Calculated properties

## WMn2Ga in Fm-3m
DFT (PBEsol) results
a-axis lattice constant: 5.853 Å

## BaSr4O5 in R-3m, (10-17)-oriented surface
DFT (r2SCAN) results
surface energy γ: 0.66 J/m^2

## Ag3Bi3SnSe8 in R-3m
r2SCAN + SOC results
remark: The undoped crystal's own electrons and holes change the coefficient by 10 μV/K or more up to 10¹⁹ per cm³ at 300 K, up to 10²⁰ at 600 K and up to 10²⁰ at 900 K, and the second set's often at heavier doping and lower temperature too. Those values hang on the gap, and on giving electrons and holes the same relaxation time. r2SCAN usually makes a gap too narrow. HSE06 gives these bands a gap of 0.45 eV
S_a (undoped, 300 K): 108 μV K⁻¹
S_a (undoped, 600 K): 82 μV K⁻¹
S_a (undoped, 900 K): 80 μV K⁻¹
intrinsic Seebeck coefficient along the c axis at room temperature: 183 μV K⁻¹
intrinsic Seebeck coefficient along the c axis at 600 K: 154 μV K⁻¹
intrinsic Seebeck coefficient along the c axis at 900 K: 145 μV K⁻¹

## Hf2CrRh in P4/mmm
DFT (r2SCAN) results
per-atom electron population of the occupied Hf(5d) states: 3.0
band center ε_5d − E_F of occupied Hf states: -2.48 eV
per-atom electron population of the occupied Cr(3d) states: 5.1
band center ε_3d − E_F of occupied Cr states: -1.66 eV
per-atom electron population of the occupied Rh(4d) states: 8.3
band center ε_4d − E_F of occupied Rh states: -3.35 eV